[r2SCAN+rVV10] TbTmH₂Br₄ (P6̄m2) (remark: 4f levels left out): formation energy relative to the convex hull = 2 meV per atom, D_calc = 6.23 g/cm^3
[r2SCAN+U] CdZnCo₂F₈ (Cmmm): √⟨u_a²⟩ of Co at 298 K = 0.092 Å, root mean square displacement (RMSD) of Co along the crystallographic b axis at 298 K = 0.094 Å, rms thermal displacement of Co atoms parallel to c at 298 K = 0.076 Å, √⟨u_a²⟩ of F at 298 K = 0.137 Å, root mean square displacement (RMSD) of F along the crystallographic b axis at 298 K = 0.130 Å, rms thermal displacement of F atoms parallel to c at 298 K = 0.097 Å
[r2SCAN+rVV10] BaMgSnTe₃ (P2₁/m): closest Mg–Te contact distance = 2.74 Å, closest Sn–Te contact distance = 2.95 Å, closest Ba–Te contact distance = 3.47 Å
[r²SCAN] YSc5Ru4 (P4/mmm): average QTAIM atomic volume of Y = 32.6 Å3, average QTAIM atomic volume of Sc = 11.4 Å3, average QTAIM atomic volume of Ru = 24.6 Å3